DFT results

r2SCAN run on MoRhIr2 (space group Ama2) finished: nearest neighbours (Ir–Ir) = 2.69 Å, nearest neighbours (Rh–Rh) = 2.69 Å, nearest neighbours (Mo–Ir) = 2.70 Å, nearest neighbours (Mo–Rh) = 2.70 Å
r2SCAN+rVV10 with HSE06 band edges run on cubic InSb (110)/hexagonal CdS (11-20) heterostructure finished: valence offset (film less substrate) = 1.73 eV, conduction offset (film less substrate) = -0.37 eV
r2SCAN run on γ-CaSO₄ (space group P6₄22, #181) finished: isochoric specific heat at 298 K = 0.723 J/(g K)
HSE06 run on tetragonal ordered Cd₀.₇₅Zn₀.₂₅Te (space group I-42m, #121), temperature: 300 finished: lattice thermal conductivity along c at 300 K by the Boltzmann equation in HSE06 = 4.99 W/(m K)
r2SCAN+SOC run on trigonal Ca1 Fe1 H8 Zn2 (space group P-3, #147) finished: valence spin splitting = 0.00 meV, valence spin splitting coefficient α = 0.00 eV Å, conduction spin splitting = 0.00 meV, conduction spin splitting coefficient α = 0.00 eV Å
r2SCAN+U run on orthorhombic Ge1 Mn1 O4 Zn1 (space group Pnma, #62) finished: net moment = 0.00 μB per atom
r2SCAN with HSE06 band edges run on orthorhombic Co1 S3 Sb1 (space group Pnma, #62), Cl_S, Wyckoff position 4c at (0.18, 0.25, 0.49), growth conditions giving the defect its lowest formation energy finished: formation energy with Fermi level in mid gap = 0.63 eV
r2SCAN shifted to the HSE06 gap run on orthorhombic Mg2 N3 Pu1 (space group Pnma, #62) finished: calculated onset above band gap = 0.27 eV, onset of direct absorption at 10 per μm = 2.63 eV, direct absorption at 589 nm = 0.00 per μm, efficiency of an ideal solar cell 0.5 μm thick by direct absorption = 10.4 %
r2SCAN run on tetragonal Cu2 Mo1 Pd3 (space group P4/mmm, #123) finished: mean interband ε2 from 800 to 2500 nm = 48
r2SCAN run on rhombohedral Ca1 Cs6 F8 (space group R-3, #148) finished: mean electron mass = 0.61 electron masses
PBEsol run on tetragonal Cs2 F5 Ni1 (space group P4/mmm, #123), uniaxial strain ∥ [001]: -3.6%, transverse dimensions constant finished: highest zone-centre vibration of the computed cell = 564.7 cm⁻¹, largest spin moment on one atom = 0.565 μB, energy relative to the unstrained cell = 7.162 meV/atom, uniaxial stress, positive in tension = -3.323 GPa
r2SCAN run on rhombohedral Fe3 In1 Mg2 (space group R-3m, #166) finished: density of states within about 0.2 eV of the Fermi level = 0.614 states/eV per atom, spin polarisation near the Fermi level = -46.34 %, largest spin moment on one atom = 2.869 μB, orbital moment of the most magnetic element = 0.055 μB
optB88-vdW run on In2Ga2S5Se (space group C2), neutral S vacancy (site 2 of 3), 30-atom cell, from the pure elements (remark: doubtful: it includes the strain energy of another functional's geometry) finished: defect formation energy = 2.80 eV
HSE06 run on PbYF5 (space group C2/c) finished: calculated band gap = 6.57 eV
r2SCAN run on tetragonal C1 Sc2 Sn2 Y2 (space group I4/mmm, #139) finished: absorption of a small sphere in water (400 to 700 nm) = 16 μm²/μm³, absorption of a small sphere in water (700 to 1350 nm) = 4.0 μm²/μm³
r2SCAN+rVV10 run on ZrTa2Te6 (space group C2/m) finished: mean Bader charge (Zr) = 1.67 e, mean Bader charge (Ta) = 1.34 e, mean Bader charge (Te) = -0.72 e